Within r2SCAN, Tb3Al (Pm-3m) (remark: the crystal is unstable) is found to have an energy liberated by reaction with solid Al of 1.24 eV per Al atom.